Simulation summary

| crystal | space group | case | functional | remark | result |
|---|---|---|---|---|---|
| YbAl2C2 | P-3m1 | - | r²SCAN | - | local magnetic moment on Yb 0.18 Bohr magnetons |
| Ti9SnO20 | C2/m | CB electrons | HSE06+SOC | - | Seebeck coefficient S at T = 600 K and doping concentration 1e+18 cm⁻³ -788 μV/K; Seebeck coefficient S at T = 600 K and doping concentration 1e+19 cm⁻³ -589 μV/K; Seebeck coefficient S at T = 600 K and doping concentration 1e+20 cm⁻³ -391 μV/K; Seebeck coefficient S at T = 600 K and doping concentration 1e+21 cm⁻³ -194 μV/K |
| V3Mn2Co | P4/mmm | - | r²SCAN | - | local magnetic moment on Mn -2.38 Bohr magnetons; local magnetic moment on Co 1.22 Bohr magnetons |
| TiNbInC | P-6m2 | - | r²SCAN | - | stiffness matrix element C11 297 GPa; stiffness matrix element C12 98.5 GPa; stiffness matrix element C13 88.0 GPa; stiffness matrix element C33 276 GPa; stiffness matrix element C44 105 GPa |
| AgInS2(101)/CdSiAs2(101) interface, coincidence cell 2 | - | - | r²SCAN+rVV10 | this method missed its lab check | VBO (AgInS2 − CdSiAs2) -0.08 eV; CBO (AgInS2 − CdSiAs2) -0.40 eV |
| Ni5Pd4 | I4/mmm | - | GGA-PBEsol | - | bulk resistivity at room temperature 2.5 micro-ohm cm |
| K2TeI3Br | Fmm2 | - | HSE | - | calculated electronic band gap 2.41 eV |
| D03 Fe3Ga | - | - | GGA-PBEsol | - | compression modulus 205 GPa |
| Ba3Ag2Sn3 | Cmcm | - | r²SCAN | - | total DOS at the Fermi energy calculated with SOC 0.65 per eV per atom |
| BaCe2Se3 | P-3m1 | - | r²SCAN+rVV10 | - | bare plasma frequency ωpl 2.43 eV; root-mean-square Fermi velocity 3.23 ×10⁵ m/s; product of resistivity and mean free path 28.9 ×10⁻¹⁶ Ω m²; minimum plasma energy ħω_p 2.27 eV; maximum plasma frequency 2.51 eV; ρλ product along the best axis 26.0 ×10⁻¹⁶ Ω m² |
| NaTa3N5 | Cmcm | - | r²SCAN | - | mass density 9.98 g/cc; formation energy with respect to competing phases 40 meV atom⁻¹; atomization energy per atom 6.58 eV/atom; density of states at the Fermi level 0.26 per eV per atom |
| Ca4BiPO | I4mm | - | r²SCAN | signs depend on the cell's orientation | piezoelectric matrix element e15 (stress-charge form) -0.08 C m⁻²; piezoelectric matrix element e31 (stress-charge form) -0.05 C m⁻²; piezoelectric matrix element e33 (stress-charge form) 0.56 C m⁻² |
| Mg6ZnMnO8 | P4/mmm | - | r²SCAN+U | - | formation energy relative to the convex hull 26 meV atom⁻¹; mass density 4.25 g/cc |
| La2Cu3ZnAl4 | P-4m2 | v_La[0] center, 30-site supercell | r²SCAN+rVV10+SOC | - | density of electronic states g(E) within roughly 0.4 eV on either side of the Fermi level 0.504 states/eV per atom |
| MnNiP4 | P2/m | - | r²SCAN | - | number of 3d electrons per manganese atom in filled states 6.1; occupied Mn 3d band center relative to the Fermi level -1.91 eV; number of 3d electrons per nickel atom in filled states 8.7; occupied Ni 3d band center relative to the Fermi level -3.09 eV; number of 3p electrons per phosphorus atom in filled states 3.4; occupied P 3p band center relative to the Fermi level -4.27 eV |
| NaNbN2 | R-3m | - | HSE06+SOC | - | intrinsic Seebeck coefficient at 900 K 228 μV/K |
| Ba3EuIr2O9 | C2/c | - | HSE | - | calculated electronic band gap 0.30 eV |
| Sr2Ga2Si2PN5 | P1 | cell parameters taken from Sr2Al2Si2PN5 | r²SCAN | - | softest optical mode frequency at q = 0 (negative if unstable) 101.0 cm⁻¹; ε∞ (isotropic average) 5.685; n∞ (orientational average) 2.384 |
| Mg5Pt6Cu | Immm | - | r²SCAN | - | interband contribution to ε2 at 3 eV 11; interband contribution to ε2 at 5 eV 5.8 |
| EuCuSF | P4/nmm | - | r²SCAN | - | phonon cut-off frequency ν_max 385 cm⁻¹; highest zone-center longitudinal optical phonon frequency 385 cm⁻¹; phonon band centre 170 cm⁻¹; Debye temperature from the mean phonon frequency 327 K; maximum phonon gap width Δω_max 15 cm⁻¹; ZPE 31.7 meV atom⁻¹ |
| CsRbCdZn2O4 | Cm | - | AM05 | doubtful: it includes the strain energy of another functional's geometry | enthalpy of formation -1.20 eV/atom |
| CuSbOSe | Aem2 | - | r²SCAN | - | calculated smallest valence-to-conduction band separation at the same k-point 0.90 eV; calculated fundamental gap including spin–orbit effects 0.80 eV |
| Ba2Zn2PAsO | Cm | Hg_Zn center (site 2 of 2), 1 out of 8 | DFT-LDA | doubtful: it includes the strain energy of another functional's geometry | ΔE_sub 0.73 eV |
| olivine-type sodium tetrachlorozincate | - | - | r²SCAN | - | average electron effective mass 0.48 mₑ |
| SrPrCuSe3 | Pnma | - | r²SCAN+rVV10 | 4f levels left out | slope of Eg versus pressure -15.5 meV/GPa; calculated dE_g/d ln V 0.77 eV; calculated direct band gap deformation potential ∂Eg,dir/∂ln V 0.77 eV; bulk modulus 49.8 GPa |
| InGa3P2As2 | P3m1 | v_As[0] center (next to 4 Ga), 32-site supercell | B3PW91 | - | calculated largest eigenvalue gap in the neighborhood of the Fermi level 0.388 eV; calculated HOMO-LUMO gap 0.000 eV |
| I-copper tungsten sulfide | - | v_W center | r²SCAN+rVV10 with HSE06 band edges | further charges may be stable | (0/-1) defect level above the top of the valence band 1.58 eV; (0/-1) defect level below the bottom of the conduction band 0.75 eV; (-1/-2) defect level above the top of the valence band 2.26 eV; (-1/-2) defect level below the bottom of the conduction band 0.07 eV |
| La6ZnBi2 | P-62m | - | r²SCAN+rVV10 | - | mean Bader basin volume V_Bader of La 30.4 Å3; mean Bader basin volume V_Bader of Zn 31.5 Å3; mean Bader basin volume V_Bader of Bi 44.0 Å3 |
| Sr2AuSb | Fm-3m | free holes | r²SCAN+SOC | The undoped crystal's own electrons and holes change the coefficient by 10 μV/K or more up to 10¹⁸ per cm³ at 600 K and up to 10¹⁹ at 900 K, and the second set's often at heavier doping and lower temperature too. Those values hang on the gap, and on giving electrons and holes the same relaxation time. r2SCAN usually makes a gap too narrow. HSE06 gives these bands a gap of 0.70 eV | Seebeck coefficient S at T = 300 K and doping concentration 1e+18 cm⁻³ 466 μV/K; Seebeck coefficient S at T = 300 K and doping concentration 1e+19 cm⁻³ 271 μV/K; Seebeck coefficient S at T = 300 K and doping concentration 1e+20 cm⁻³ 110 μV/K; Seebeck coefficient S at T = 300 K and doping concentration 1e+21 cm⁻³ 51 μV/K |
| Li3GdAs2 | P-3m1 | - | HSE | - | calculated electronic band gap 0.60 eV |
| α-calcium fluoride | - | nearest-neighbor La_Ca–Na_Ca pair | HSE | the host may rearrange around La_Ca–Na_Ca(-2) | (-1/-2) defect level above the top of the valence band 9.14 eV; (-1/-2) defect level below the bottom of the conduction band 0.31 eV |
| aktashite (Cu6Hg3As4S12) | - | H_i center, at the chemical potential limit most favorable to the defect | r²SCAN with HSE06 band edges | further charges may be stable | ΔHf (EF = E_VBM + Eg/2) 1.51 eV |